DFT results

formula	symmetry	functional	energy of mixing from Rb5AgO2Te and K5AgO2Te in the P4/mmm structure [meV/atom]
Rb3K2AgO2Te	P-4m2	AM05	5.521